First-principles data

We ran r2SCAN on orthorhombic Zn2Na2Si2O7 (Ama2, No. 40) and found that its square of the largest thickness-shear coupling factor k is 8.6 %, its thin-film piezo coefficient e31f (max.) is 0.71 C/m2 and its energy-harvesting figure of merit FOM_max is 7.6 GPa.
When NH4BAsO4F (Cc) is calculated with r²SCAN+rVV10 and r²SCAN, the square of the largest thickness-shear coupling factor k is 1.2 %, the thin-film piezo coefficient e31f (max.) is 0.15 C/m2 and the energy-harvesting figure of merit FOM_max is 0.46 GPa.